Computed values

Calculations on CsCl-type IrAl with GGA-PBEsol yield a mean Fermi velocity of 4.593 10⁵ m/s, a shear modulus (Hill average) of 99.13 GPa, a Young's modulus (Hill average) of 262.5 GPa, an elastic constant C11 of 328.4 GPa, an elastic constant C12 of 208.7 GPa and an elastic constant C44 of 139.0 GPa.